According to r²SCAN, Mn2SnSe2S2 [Cmmm] has a volume of 21 Å³/atom.